Simulation summary

rhombohedral perovskite CuLaO₃, +1% biaxial strain in the (0001) plane
functional: PBEsol+DMFT
γ_el: 3.780 mJ/(mol K²)